Calculated properties

Bi2Sc2Sb2Te9 in Cm by PET-MAD-S 1.6+D3(BJ) (machine-learned potential) -> unit cell volume 979.5 Å³, number of formula units Z 2
Mo6W3NbTa2 in Immm by r²SCAN -> unit cell volume (Z = 2) 388.1 Å³, volume per atom 16.17 Å³
GaPdRuHf in I-4m2 by PBEsol -> unit cell volume 122.8 Å³, number of formula units Z 2
VNb3C2P2 in P3m1 by PET-MAD-S 1.6 (machine-learned potential) -> unit cell volume 104.3 Å³, number of atoms in the cell 8, volume per atom 13.03 Å³
PbSi5 in P21/m by r²SCAN -> unit cell volume 273.3 Å³, number of atoms in the cell 12
GaIn2P2Sb in P3m1 by r²SCAN -> unit cell volume (Z = 1) 161.2 Å³
SnSi5C6 in P3m1 by PBEsol -> unit cell volume 135.1 Å³, number of atoms in the cell 12
Mg3NF3 in Pm-3m by optPBE-vdW -> unit cell volume 76.61 Å³, number of formula units Z 1
Hf4CN3 in P4/mmm by r²SCAN -> unit cell volume (8 atoms) 94.54 Å³, volume per atom 11.82 Å³
Sr2SiO4 in I4/mmm by TM -> unit cell volume (Z = 2) 169.0 Å³
Ti3Mo2WGe2Si in Amm2 by r²SCAN -> unit cell volume (Z = 2) 277.2 Å³
Mg2YSi2 in P4/mmm by LDA -> unit cell volume (Z = 1) 96.46 Å³, volume per atom 19.29 Å³
Pd12NbLa3 in P4/mmm by r²SCAN -> unit cell volume (16 atoms) 283.0 Å³
HgAg2GeTe2S2 in C2 by r²SCAN+rVV10 -> unit cell volume (Z = 2) 423.0 Å³
Zn2GeTe4 in I-4 by r²SCAN+rVV10 -> unit cell volume 414.3 Å³, number of atoms in the cell 14
LaIrSi2 in Cmcm by PBEsol -> unit cell volume (16 atoms) 304.0 Å³, volume per atom 19.00 Å³
strontium difluoride in P-62m by r²SCAN -> unit cell volume 130.9 Å³, number of formula units Z 3, volume per atom 14.54 Å³
Mo2FeTlO8 in Pnma by r²SCAN+U -> unit cell volume (Z = 4) 756.0 Å³, volume per atom 15.75 Å³
dimagnesium silicide in Fm-3m by PBE -> unit cell volume (12 atoms) 257.3 Å³
ZnAuNb4C2 in P-6m2 by r²SCAN -> unit cell volume 118.1 Å³, number of formula units Z 1
Mn2Ba9O9 in I4/mmm by r²SCAN -> unit cell volume (Z = 2) 842.8 Å³
orthorhombic barium dichloride in Pnma by LDA -> unit cell volume (Z = 4) 324.5 Å³
Fe4TiSc in F-43m by BEEF-vdW (remark: doubtful) -> unit cell volume 328.7 Å³, number of formula units Z 4
UPbNa2O6 in R3 by r²SCAN -> unit cell volume (hexagonal axes) 413.4 Å³, number of formula units Z 3, volume per atom 13.78 Å³